First-principles data

Within r²SCAN, AgBiF4 (space group P4/mmm) is found to have a Fröhlich polaron constant α of conduction electrons of 3.89, an e⁻ polaron binding energy of 167 meV, a polaron mass for electrons of 1.3 m₀, a Fröhlich polaron coupling constant for holes of 17.3 and a mean energy of the longitudinal polar phonons of 41 meV.